First-principles data

| Crystal | Symmetry | System | Theory | Remark | Computed band gap [eV] | experiment |
|---|---|---|---|---|---|---|
| tetragonal WZrGe | P4/nmm, tetragonal | - | HSE12 | - | 0.0 | - |
| monoclinic VAlCa2O6 | C2/m, monoclinic | - | hybrid DFT (HSE06) | - | 2.8 | - |
| trigonal Pb6Se5Te | P-3m1, trigonal | (10-10) slab, 11.3 Å thin film | hybrid DFT (HSE06) | - | 1.2 | - |
| orthorhombic C5H4BrNO | Pna2_1, orthorhombic | - | hybrid DFT (HSE06) | - | 4.5 | - |
| rhombohedral ordered CdS0.2Te0.8 | R3m, rhombohedral | +0.8% [1-100] uniaxial strain | MN12-SX | - | 1.0 | - |
| orthorhombic SnAu | Immm, orthorhombic | - | hybrid DFT (HSE06) | - | 0.0 | SnAu (B8_1, P63/mmc): band gap 0 eV (a metal, no gap) |
| cubic ordered Cd0.5Zn0.5In2Se2S2 | F-43m, cubic | - | DD-r²SCANH with spin-orbit coupling | - | 1.9 | - |
| ScIBr | P21/m | sheet, 2 layers | HSE06+D3(BJ) | - | 0.0 | - |
| cubic InCoFeHf | F-43m, cubic | - | hybrid DFT (HSE06) | - | 0.0 | - |
| monoclinic MnCu2Na2Te4 | C2/m, monoclinic | - | DFT (r2SCAN) | - | 0.0 | - |
| Ta3Ga2N | P4132 | - | hybrid DFT (HSE06) | - | 0.0 | - |
| tetragonal HgNaSbTe4 | I-4, tetragonal | - | evGW0@r²SCAN | - | 1.8 | - |
| triclinic ZnCu2GeTe2Se2 | P1, triclinic | - | B3LYP | - | 1.1 | - |
| orthorhombic SnNiS | Pca2_1, orthorhombic | - | hybrid DFT (HSE06) | - | 0.0 | - |
| orthorhombic Fe2Mg2Sc5 | Cmce, orthorhombic | - | DFT (r2SCAN) | - | 0.0 | - |
| Na2Ca3Si3O10 | C2/c | - | hybrid DFT (HSE06) | - | 6.2 | - |
| MgCrSi2O6 | Pbca | - | hybrid DFT (HSE06) | - | 3.8 | - |
| TaCu2Al3 | P4/mmm | - | DFT-LDA | - | 0.0 | - |
| monoclinic ordered InAs0.25P0.25Sb0.5 | Cm, monoclinic | +2.4% shear, axes [010] and [100] | DFT (PBEsol) | - | 0.0 | - |
| GdTa0.625Nb0.375O4 | C2/c | random alloy | hybrid DFT (HSE06) | - | 5.3 | - |
| Mg4Zn2In | R-3m | on the lattice of Mg4Au2In | HSEsol | - | 0.0 | - |
| rhombohedral PaMg2YS6 | R3, rhombohedral | - | hybrid DFT (HSE06) | - | 3.2 | - |
| orthorhombic NiLa2N | Cmcm, orthorhombic | - | DFT (r2SCAN) | - | 0.0 | - |
| rhombohedral holmium oxyfluoride | R-3m, rhombohedral | - | hybrid DFT (HSE06) | 4f levels left out | 6.8 | - |